{"compound": "Ca2ZnO3", "space_group": "Cmc2_1, orthorhombic", "system": "point defect H_i, at the defect's most favorable μ limit", "method": "r²SCAN with HSE06 band edges", "defect formation energy ΔH_D,q (q = +1, E_F = E_V) [eV]": -1.66, "defect formation energy ΔH_D,q (q = -1, E_F = E_V) [eV]": 4.88}
{"compound": "Ca2VO4Cl", "space_group": "Pbcm, orthorhombic", "system": "point defect N_O, Wyckoff position 8e at (0.46, 0.23, 0.62)", "method": "r²SCAN with HSE06 band edges", "(0/-1) level relative to the valence band maximum [eV]": 1.88, "(0/-1) level's depth below the conduction band minimum [eV]": 3.05}